Formula, Symmetry, System, Theory, Sommerfeld parameter γ [mJ/(mol K²)]
CoGe2, Cmce, -, PBEsol+DMFT, 3.297
Ti4CuAg5, Amm2, -, PBEsol+DMFT, 54.76
RhNi3, "I4/mmm, No. 139", -, PBEsol+DMFT, 40.28
Ti4Co2AgIn4, "P2/m, No. 10", -, PBEsol+DMFT, 22.34
Ru2Cu, "I4/mmm, No. 139", -, PBEsol+DMFT, 5.991
Ru2Co2Ni, "P2/m, No. 10", -2% (001) biaxial strain, PBEsol+DMFT, 59.50
ScNbP(001) surface, "Pnma, No. 62", t_film = 12.3 Å, PBEsol+DMFT, 3.783
PtCo4, I4/m, -, PBEsol+DMFT, 67.65
ZrVSn, "P4/nmm, No. 129", -, PBEsol+DMFT, 4.788
W2Cr4GeSi, P4/mmm, -, PBEsol+DMFT, 37.760
BaIrNiZn, "R3m, No. 160", -, PBEsol+DMFT, 6.684
MoMn2Al, "Fm-3m, No. 225", -, PBEsol+DMFT, 37.088